Co2Rh3 [P-3m1]
functional: r2SCAN
shear modulus: 112 GPa
tensile modulus: 290 GPa

ZrN [P6_3/mmc]
functional: r2SCAN
shear modulus: 175 GPa
tensile modulus: 427 GPa
expt.: ZrN (Fm-3m): shear modulus = 160 GPa; ZrN (fcc, Fm-3m): Young's modulus = 510 GPa

LaAlGe2 [P-3m1]
functional: r2SCAN
shear modulus: 29 GPa
tensile modulus: 76 GPa

Zr2Pt3CuSi4 [P-4m2]
functional: r2SCAN
shear modulus: 79.1 GPa
tensile modulus: 208 GPa
Poisson's ratio ν: 0.31
crystal density: 9.95 g/cc
B: 185 GPa
AU: 0.12

γ-ZrNiH3
functional: r2SCAN
shear modulus: 73.5 GPa
tensile modulus: 191 GPa
Poisson's ratio ν: 0.30
crystal density: 6.45 g/cc
B: 160 GPa
AU: 0.37

ScZr2Co3 [P-3m1]
functional: r2SCAN
shear modulus: 72.2 GPa
tensile modulus: 182 GPa
Poisson's ratio ν: 0.26
crystal density: 6.91 g/cc
B: 127 GPa
AU: 0.01

CsICl6 [C2/c]
functional: r2SCAN+rVV10
shear modulus: 7.9 GPa
tensile modulus: 19.9 GPa
Poisson's ratio ν: 0.26
crystal density: 3.31 g/cc
B: 13.8 GPa
AU: 0.18

Sc4CoPd2Zn [R-3m]
functional: r2SCAN
shear modulus: 42.0 GPa
tensile modulus: 111 GPa
Poisson's ratio ν: 0.32
crystal density: 6.12 g/cc
B: 105 GPa
AU: 0.06

MgMnSe2 [R-3m]
functional: r2SCAN
shear modulus: 42 GPa
tensile modulus: 105 GPa

LuTl3 [Pm-3m]
functional: r2SCAN
shear modulus: 12.9 GPa
tensile modulus: 35.9 GPa
Poisson's ratio ν: 0.39
crystal density: 12.7 g/cc
B: 54.4 GPa
AU: 0.86

Ba2SrPd2 [P4/mbm]
functional: r2SCAN
shear modulus: 15.2 GPa
tensile modulus: 38.9 GPa
Poisson's ratio ν: 0.28
crystal density: 5.75 g/cc
B: 29.9 GPa
AU: 0.33

LuInN2 [R-3m]
functional: r2SCAN+rVV10
shear modulus: 107 GPa
tensile modulus: 270 GPa

Y6Cu5Al [Cmmm]
functional: r2SCAN
shear modulus: 33.4 GPa
tensile modulus: 86.8 GPa
Poisson's ratio ν: 0.30
crystal density: 5.70 g/cc
B: 71.9 GPa
AU: 0.11

LaFe2Ga2C [P4/mmm]
functional: r2SCAN
shear modulus: 80.7 GPa
tensile modulus: 197 GPa
Poisson's ratio ν: 0.22
crystal density: 7.28 g/cc
B: 116 GPa
AU: 0.06

Li2UW2O10 [P-1]
functional: r2SCAN
shear modulus: 22 GPa
tensile modulus: 53 GPa

Hf4MoPd3 [P4/mmm]
functional: r2SCAN
shear modulus: 40.8 GPa
tensile modulus: 113 GPa
Poisson's ratio ν: 0.38
crystal density: 12.9 g/cc
B: 161 GPa
AU: 0.18

LiBeH3 [C2]
functional: r2SCAN
shear modulus: 19 GPa
tensile modulus: 45 GPa

ZrSbN3 [R3c]
functional: r2SCAN
shear modulus: 93.5 GPa
tensile modulus: 241 GPa

spinel CdCr2Se4 [Fd-3m]
functional: r2SCAN+rVV10
shear modulus: 27 GPa
tensile modulus: 73 GPa

RbCdAuS2 [Pcca]
functional: r2SCAN+rVV10
shear modulus: 8.8 GPa
tensile modulus: 23.5 GPa
Poisson's ratio ν: 0.34
crystal density: 5.73 g/cc
B: 24.0 GPa
AU: 1.5

C12H17NOZn [P-1]
functional: r2SCAN+rVV10
shear modulus: 5.4 GPa
tensile modulus: 14.0 GPa
Poisson's ratio ν: 0.29
crystal density: 1.53 g/cc
B: 10.8 GPa
AU: 1.4

W5Mo4Cr [P4/mmm]
functional: r2SCAN
shear modulus: 141 GPa
tensile modulus: 364 GPa
Poisson's ratio ν: 0.30
crystal density: 14.7 g/cc
B: 297 GPa
AU: 0.14

Sc3PdGa3Ge2 [P-62m]
functional: r2SCAN
shear modulus: 43.8 GPa
tensile modulus: 115 GPa
Poisson's ratio ν: 0.31
crystal density: 6.31 g/cc
B: 102 GPa
AU: 1.6

PbBiO2I [Cmcm]
functional: r2SCAN
shear modulus: 24 GPa
tensile modulus: 62 GPa